Compound & Space group & Method & Constant-volume heat capacity at 50 K [J/(mol K)] & Constant-volume heat capacity at 100 K [J/(mol K)] & Constant-volume heat capacity at 200 K [J/(mol K)] & Constant-volume heat capacity at 298 K [J/(mol K)] & Constant-volume heat capacity at 600 K [J/(mol K)] & Constant-volume heat capacity at 1000 K [J/(mol K)] \\
\hline
ABW-type RbAlSiO$_{4}$ & - & r²SCAN & 30.8 & 56.7 & 94.5 & 118.3 & 152.6 & 165.9 \\
Mn$_{2}$Al$_{3}$ & P4$_{1}$32, No. 213 & r²SCAN & 14.0 & 54.5 & 97.5 & 111.0 & 121.0 & 123.5 \\
RbGaCr2O8 & C2/m & r²SCAN & 52 & 108 & 179 & 217 & 269 & 287 \\
Sr$_{2}$Ag(PO$_{4}$)$_{2}$ & C2/m, No. 12 & r²SCAN & 52 & 116 & 186 & 228 & 287 & 309 \\
ZnBeS$_{2}$ & R3m, No. 160 & r²SCAN & 13.6 & 36.0 & 68.4 & 82.4 & 94.8 & 98.0 \\
ZrFeIrAl & F-43m, No. 216 & r²SCAN & 15.6 & 49.2 & 80.8 & 90.4 & 97.2 & 98.8 \\
CaVF$_{4}$ & I4$_{1}$md, No. 109 & r2SCAN+U & 23.4 & 61.8 & 109.2 & 128.4 & 144.0 & 147.6 \\
CsRbSnTeS2 & C2/m & r2SCAN+rVV10 & 81.0 & 114.0 & 136.2 & 142.8 & 147.6 & 148.8 \\
CsAuSe3 & C2/c & r2SCAN+rVV10 & 70.5 & 99.5 & 116.5 & 121.0 & 123.5 & 124.5 \\
ZnBeO2 & I-42d & r²SCAN & 6.8 & 20.4 & 46.4 & 65.6 & 88.4 & 95.6 \\
KF·2H$_{2}$O & Pmc2$_{1}$, No. 26 & r2SCAN+rVV10 & 28.8 & 62.4 & 95.2 & 114.4 & 143.2 & 160.8 \\
Pt$_{2}$Te$_{3}$ & R-3m, No. 166 & r2SCAN+rVV10 & 50.5 & 94.0 & 115.5 & 120.5 & 123.5 & 124.5 \\